First-principles data

When CaBe (Pmma) is calculated with PBEsol, the electronic DOS in a window of about ±0.4 eV centered on the Fermi energy is 0.763 states/eV per atom and the ω_max(Γ) of the simulation cell is 611.5 cm⁻¹. We ran r²SCAN+rVV10 on NbWHf2Te8 (Pmm2) and found that its electronic DOS in a window of about ±0.4 eV centered on the Fermi energy is 0.429 states/eV per atom. We ran PBEsol on TiTaCN (C2/m) and found that its electronic DOS in a window of about ±0.4 eV centered on the Fermi energy is 0.362 states/eV per atom. We ran BEEF-vdW on RuSiZr (Pnma, No. 62) (with the lattice vectors of TiRuSi) and found that its electronic DOS in a window of about ±0.4 eV centered on the Fermi energy is 0.534 states/eV per atom. When AgY3 (P4/mmm, No. 123) is calculated with r²SCAN+SOC, the electronic DOS in a window of about ±0.4 eV centered on the Fermi energy is 1.350 states/eV per atom. We ran r²SCAN+SOC on substitutional iridium on the platinum site (Ir_Pt) in AlGaPt2Sr (I-4m2, No. 119) (1 in every 10 substituted) and found that its electronic DOS in a window of about ±0.4 eV centered on the Fermi energy is 0.437 states/eV per atom. We ran r²SCAN+rVV10 on the neutral cobalt vacancy (V_Co) in Co2IrMo (P4/mmm, No. 123) (supercell of 32 atoms) (remark: doubtful) and found that its electronic DOS in a window of about ±0.4 eV centered on the Fermi energy is 0.801 states/eV per atom, its DOS spin polarization near EF is -0.17 %, its total spin moment ms of the cell is 8.413 μB and its maximum local spin moment is 1.333 μB. We ran SOGGA on Sc6Se12Te (R-3, No. 148) and found that its electronic DOS in a window of about ±0.4 eV centered on the Fermi energy is 0.241 states/eV per atom. We ran PBEsol on Cr3Te4 (R-3) (on the lattice of Cr3Se4) (remark: doubtful: the average over energy may be far from the value at the Fermi level itself, and can even change the other way) and found that its electronic DOS in a window of about ±0.4 eV centered on the Fermi energy is 0.601 states/eV per atom. When PtSe2 (Pa-3, No. 205) is calculated with TASK, the electronic DOS in a window of about ±0.4 eV centered on the Fermi energy is 0.581 states/eV per atom. When Pd4In3 (R-3) (+1.5% uniaxial strain along [1-100]) is calculated with r²SCAN+D3(BJ)-ATM, the electronic DOS in a window of about ±0.4 eV centered on the Fermi energy is 0.347 states/eV per atom. When the neutral aluminum vacancy (V_Al) in AgAl6Cu (Fm-3m, No. 225) (supercell of 32 atoms) is calculated with LDA, the electronic DOS in a window of about ±0.4 eV centered on the Fermi energy is 0.354 states/eV per atom.